CeNi2Al3 in No. 191 by DFT (r2SCAN) => cell volume 96.66 Å³, number of formula units Z 1, volume per atom 16.11 Å³
MgVO3 in No. 63 by PET-OMat-S (machine-learned potential) => cell volume (20 atoms) 290.2 Å³
ScSbTe3 in No. 160 by r²SCAN+rVV10 => conventional cell volume (hexagonal axes) 467.4 Å³, number of formula units Z 3, volume per atom 31.16 Å³
tetragonal zinc fluoride by PET-OMAD-S (machine-learned potential) => volume of the unit cell (Z = 2) 69.76 Å³
Mg2Ir3Zn6 in No. 12 by DFT (PBEsol) => cell volume V (Z = 2) 309.4 Å³
titanium monoselenide in No. 194 by MACE-MPA-0 (machine-learned potential) => conventional cell volume 69.12 Å³, number of formula units Z 2, volume per atom 17.28 Å³
Rh3Ni2 in No. 12 by hybrid DFT (HSE06) => volume of the conventional unit cell 123.7 Å³, number of atoms in the cell 10, volume per atom 12.37 Å³
BaCa2MgSi2O8 in P-3 by DFT (r2SCAN) => cell volume 173.3 Å³, number of formula units Z 1
ZnScGaS3Te in No. 1 by DFT (r2SCAN) => unit cell volume (7 atoms) 178.7 Å³
Ir8Li3ZnGe4 in No. 139 by DFT (r2SCAN) => unit cell volume 421.7 Å³, number of formula units Z 2, volume per atom 13.18 Å³
CsCuZrSe3 in Cmcm by r²SCAN+rVV10 => cell volume V 632.6 Å³, number of formula units Z 4, volume per atom 26.36 Å³
magnesium hexafluorotitanate in No. 12 by DFT-LDA => volume of the unit cell 205.1 Å³, number of atoms in the cell 16, volume per atom 12.82 Å³
InGaAsSb in No. 160 by PET-OMat-S (machine-learned potential) => cell volume V (hexagonal axes, 12 atoms) 357.7 Å³
LaCoGe3 in I4mm by r²SCAN+rVV10 => conventional cell volume 183.6 Å³, number of atoms in the cell 10
AlSb in F-43m by DFT (PBE) => unit cell volume (Z = 4) 243.2 Å³
europium(II) hydride in No. 225 by MACE-MPA-0 (machine-learned potential) => unit cell volume 177.2 Å³, number of atoms in the cell 12, volume per atom 14.76 Å³
Ga4SnS7 in Pc by optB88-vdW => conventional cell volume (Z = 2) 565.7 Å³
SrLa2GaHf5Se3S10 in No. 12 by DFT (r2SCAN) => cell volume V 2093 Å³, number of atoms in the cell 88, volume per atom 23.78 Å³
iron diboride in No. 191 by DFT (r2SCAN) => unit cell volume 22.53 Å³, number of formula units Z 1, volume per atom 7.510 Å³
KRb2F3 in I4/mmm by MS1 => volume of the unit cell (12 atoms) 360.8 Å³
Ti2Co in I4/mmm by r²SCAN+rVV10 => volume of the unit cell 85.97 Å³, number of atoms in the cell 6
TaNb3O6 in R-3 by DFT (r2SCAN) => unit cell volume (hexagonal axes) 820.8 Å³, number of formula units Z 6
Hg2SeTe in Cm by DFT (PBEsol) => unit cell volume 253.4 Å³, number of formula units Z 2
Hf2N2Se in Immm by SevenNet-l3i5 (machine-learned potential) => unit cell volume (10 atoms) 178.7 Å³